Computed values

compound	symmetry	functional	result
TaAl₅	No. 167	DFT (LDA)	cell volume V (hexagonal axes) 565.5 Å³; number of formula units Z 6; volume per atom 15.71 Å³
ordered BaSe₀.₅S₀.₅	No. 123	DFT (LDA)	cell volume V (4 atoms) 130.2 Å³; volume per atom 32.56 Å³
K₂H₄FeS₂O₁₀	No. 2	MACE-MPA-0 (machine-learned potential)	cell volume V (Z = 1) 238.5 Å³
8H-SiC	P63mc	Vashishta (force field)	cell volume V (Z = 8) 165.1 Å³
MnFeAl4	P4/mmm	DFT (r2SCAN)	cell volume V (Z = 1) 79.98 Å³; volume per atom 13.33 Å³
ErCr₃B₃C	No. 63	DFT-PBE	cell volume V (32 atoms) 320.3 Å³
Rh₅GeSi₂	No. 55	DFT (r2SCAN)	cell volume V 218.1 Å³; number of formula units Z 2
WMoO₆	No. 51	DFT-PBEsol	cell volume V 218.4 Å³; number of formula units Z 2
tungstyl chloride	No. 9	rVV10	cell volume V (20 atoms) 417.3 Å³
ScAuAl₂	No. 63	DFT (r2SCAN)	cell volume V 285.0 Å³; number of atoms in the cell 16; volume per atom 17.81 Å³
Cs₂SnI₂Cl₂	No. 139	DFT (r2SCAN)	cell volume V 603.3 Å³; number of atoms in the cell 14
GaAlNAs	No. 25	DFT-PBEsol	cell volume V (Z = 1) 64.12 Å³
La₅Zn₂O₂	No. 46	r2SCAN+rVV10	cell volume V (Z = 4) 935.3 Å³
Mg₂BeS₃	No. 9	DFT-PBEsol	cell volume V 464.9 Å³; number of atoms in the cell 24
Ga3Pt	Pm-3n	PET-OMAD-S (machine-learned potential)	cell volume V (Z = 2) 123.7 Å³; volume per atom 15.46 Å³
Nb₂Zr₂CN	No. 99	DFT-PBEsol	cell volume V (6 atoms) 88.52 Å³